Simulation summary

We ran DFT-r2SCAN on Mg3 Se1 Te2 [Cc, #9] and found that its NLO coefficient d_powder is 6.30 pm/V, its max. d_SHG (all polarizations parallel) is 8.80 pm/V and its Miller δ is 0.116 pm/V.